Simulation summary

Meep, on r2SCAN run on La3Ru4Ir4B6 [Fmmm] finished: wire-grid polarizer extinction ratio at 365 nm = 33.6 dB, wire-grid transmission for the passed polarisation at 365 nm = 64 %
Meep, on r2SCAN run on Fe3O2(O2)3 [R-3m] finished: wire-grid polarizer extinction ratio at 365 nm = 8.5 dB, wire-grid transmission for the passed polarisation at 365 nm = 63 %
Meep, on r2SCAN run on Ag5In2O6 [P-31m] finished: wire-grid polarizer extinction ratio at 365 nm = 8.0 dB, wire-grid transmission for the passed polarisation at 365 nm = 79 %
Meep, on r2SCAN+U with the gap of HSE06 run on PrCuO3 [R-3c] finished: wire-grid polarizer extinction ratio at 365 nm = 20.8 dB, wire-grid transmission for the passed polarisation at 365 nm = 64 %